DFT results

compound & space group & theory & Δ$_{SO}$ (r2SCAN+SOC) [eV] & valence-band-edge spin splitting calculated with r²SCAN [meV] & linear-in-k spin-splitting parameter of the valence band edge from r²SCAN [eV Å] & Rashba-like share of the spin pattern at the top of the valence band (r2SCAN meta-GGA) [%] & fraction of the valence-band-edge spin texture along a single axis (r2SCAN) [%] \\
\hline
HgBeSe$_{2}$ & #122 & r²SCAN with spin-orbit coupling & 0.347 & 16 & 0.34 & 0.00 & 50 \\